Calculations on Al3CuNi2 (space group #10) with MS1 yield a DOS near EF (about ±0.4 eV) of 0.297 states/eV per atom. With r2SCAN, we obtain for In7MgAu4 (space group #38) (middle pair) a DOS near EF (about ±0.4 eV) of 0.311 states/eV per atom and a pairwise interaction energy ΔE_int (positive = repulsive) of 0.001 eV. Calculations on the point defect As(Sn) in Sn2Ir (space group #225) (1 in 16) with r2SCAN yield a DOS near EF (about ±0.4 eV) of 0.396 states/eV per atom. Calculations on the point defect Nb(Ti) in Al4Ni2CoTi (space group #123) (1 in 4) with HSE06 yield a DOS near EF (about ±0.4 eV) of 0.326 states/eV per atom. Calculations on CsSbN (space group #12) with TM yield a DOS near EF (about ±0.4 eV) of 0.601 states/eV per atom. Calculations on the neutral point defect Cu(Ag) in Cu2AgAu (space group #47) (32-atom cell) with r2SCAN yield a DOS near EF (about ±0.4 eV) of 0.264 states/eV per atom. With LDA (VWN), we obtain for Pt6MoCr (space group #187) a DOS near EF (about ±0.4 eV) of 1.127 states/eV per atom, a spin polarization ratio near the Fermi energy of 30.43 % and a maximum site-projected spin moment of 2.695 μ_B. Calculations on InScSr (space group #129) with LDA yield a DOS near EF (about ±0.4 eV) of 0.802 states/eV per atom.